First-principles data

[PBEsol] GaIn₂NSb₂ (P-4m2, #115): unit cell volume (Z = 2) = 302.0 Å³
[MACE-MPA-0 (machine-learned potential)] HfSiC2 (P3m1) (remark: doubtful: it relaxed to a cell whose proportions differ from the given one's by over 8%): unit cell volume = 52.10 Å³, number of formula units Z = 1
[MACE-MPA-0+D3(BJ) (machine-learned potential)] HfSnO4 (P21/c): unit cell volume = 149.8 Å³, number of atoms in the cell = 12, volume per atom = 12.48 Å³
[r2SCAN+D4] Hg3Te2Br2 (I213): unit cell volume = 896.8 Å³, number of atoms in the cell = 28
[r2SCAN] Ga₄Au₄PdNi₃Pt₄ (I4mm, #107): unit cell volume = 464.3 Å³, number of atoms in the cell = 32
[r2SCAN] In₅ZnMg₄ (P4/mmm, #123): unit cell volume = 221.7 Å³, number of formula units Z = 1
[r2SCAN] BiTa₂Hf (Cmcm, #63): unit cell volume (16 atoms) = 332.0 Å³
[HSE06] Au2ZnSnS4 (I-42m): unit cell volume (16 atoms) = 363.7 Å³, volume per atom = 22.73 Å³
[HSE06] AlCd₂AgS₄ (Aem2, #39): unit cell volume = 750.4 Å³, number of formula units Z = 4
[r2SCAN] ThV2Al20 (Fd-3m): unit cell volume = 3025 Å³, number of formula units Z = 8
[PBEsol] V2MnSi (Fm-3m): unit cell volume = 192.8 Å³, number of formula units Z = 4
[r2SCAN+rVV10] PuBiRb₂Se₄ (P2/m, #10): unit cell volume (8 atoms) = 253.8 Å³
[PET-OMat-S (machine-learned potential)] PtCu2Al4 (C2/m): unit cell volume (Z = 2) = 201.5 Å³, volume per atom = 14.39 Å³
[r2SCAN+D3(BJ)] AlZn₂Y₄Li (R-3m, #166): unit cell volume (hexagonal axes, Z = 3) = 553.8 Å³
[MACE-MPA-0+D3(BJ) (machine-learned potential)] NbLa₂AsO₈ (I-4m2, #119): unit cell volume (24 atoms) = 381.9 Å³
[LAK] cubic Cs3Sb (Fm-3m): unit cell volume = 807.5 Å³, number of formula units Z = 4
[r2SCAN] BeLi₂H₄ (Fd-3m, #227): unit cell volume (Z = 8) = 412.2 Å³
[r2SCAN] FeMnTi₂ (Fm-3m, #225): unit cell volume = 225.3 Å³, number of formula units Z = 4, volume per atom = 14.08 Å³
[r2SCAN+D3(BJ)] TaS₂ (R-3m, #166): unit cell volume (hexagonal axes) = 351.3 Å³, number of atoms in the cell = 18, volume per atom = 19.52 Å³
[HSE06] W₂CuLi₂O₈ (P-1, #2): unit cell volume = 140.9 Å³, number of formula units Z = 1, volume per atom = 10.84 Å³
[EAM (force field)] W (Im-3m): unit cell volume = 31.70 Å³, number of atoms in the cell = 2, volume per atom = 15.85 Å³
[r2SCAN] TlMg₂Li (Fm-3m, #225): unit cell volume (16 atoms) = 329.8 Å³
[SevenNet-0 (machine-learned potential)] FeNi (P2/m, #10): unit cell volume (6 atoms) = 67.21 Å³
[PBEsol] SnGeO4 (Pc): unit cell volume = 202.2 Å³, number of formula units Z = 2, volume per atom = 16.85 Å³